DFT results

Formula; Symmetry; Method; Calculated excess of the optical onset over the energy gap [eV]; Optical absorption edge at 10 μm⁻¹ (direct transitions only) [eV]; 589 nm absorption coefficient due to k-conserving transitions [per μm]; Ideal solar cell efficiency η (thickness L = 0.5 μm, direct absorption) [%]
Cu2CrSe4; P-42m; r2SCAN+rVV10 shifted to the HSE06 gap; 0.61; 1.69; 35; 15.2